Calculated properties

Formula	Space group	Functional	Remark	Magnetic moment [μB/formula unit]
Mn$_{7}$PbO$_{12}$	#204	r2SCAN	-	27.0
Fe$_{6}$MnSi	#65	r2SCAN	-	9.90
GaCs$_{2}$TeI$_{3}$	#38	r2SCAN+rVV10	-	0.00
Al$_{14}$Ga$_{8}$Mg$_{3}$Sr$_{8}$Li$_{7}$N$_{31}$	#1	r2SCAN	-	0.00
NiCl$_{2}$	#12	rVV10	not the ground state	0.00
Cu$_{2}$PtRh	#123	PBE	another spin order may be lower	1.15
CdYO$_{2}$Cl	#156	r2SCAN+U	-	0.00
VLaGe$_{3}$	#194	r2SCAN+rVV10	-	0.00
Mn2NiGaN	P4/mmm	HSE06	other calculations of this phase find no net moment	6.38
V$_{2}$Cd$_{2}$O$_{7}$	#12	r2SCAN	-	0.00
BeBa$_{2}$O$_{3}$	#12	r2SCAN	-	0.00
CrTa$_{2}$B$_{2}$	#127	PBEsol	-	0.00
Al$_{2}$W$_{6}$C$_{5}$	#194	r2SCAN	-	0.00
CrLiRb$_{2}$I$_{6}$	#164	r2SCAN	other calculations of this phase find no net moment	3.0
Pt$_{3}$Co$_{3}$Mn$_{2}$	#25	LDA	another spin order may be lower	10.07
Hg2NbCl7	I-4m2	r2SCAN+rVV10	-	0.00
Cd$_{3}$Pd$_{4}$Ca	#139	r2SCAN	-	0.00
RuRhCo2	P3m1	SCAN	another spin order may be lower	3.50
ReMo$_{2}$NbS$_{8}$	#187	PBE+D3(BJ)	-	0.41
InHg$_{2}$AgTe$_{4}$	#31	r2SCAN+rVV10	-	0.00
PdLi$_{2}$F$_{6}$	#136	r2SCAN+rVV10	-	0.00
CuNiSc	#63	r2SCAN	-	0.00
Pt$_{8}$Fe$_{3}$	#12	PBEsol+SOC	another spin order may be lower	11.18
Ta$_{3}$Gd$_{2}$N$_{5}$	#194	r2SCAN	-	14.01